Calculated properties

compound & system & theory & chemical shift of the core level [eV] & core-level shift in the initial-state approximation [eV] & final-state relaxation component of ΔBE [eV] \\
\hline
thortveitite-type Lu$_{2}$Si$_{2}$O$_{7}$ & Lu 4d core electrons, reference: lutetium, in space group 194 & r2SCAN & -1.19 & -3.68 & 2.49 \\
trigonal YOF & F 1s core electrons, reference: LiF, in space group 225 & r2SCAN & 1.48 & 2.66 & -1.17 \\